Task: estimate the r²SCAN result for recoil-free γ-ray resonance absorption by iridium-193 in Ir2 Si1 Sr2 [C2/c].
Answer: δ(Ir) relative to metallic Ir 1.28 mm/s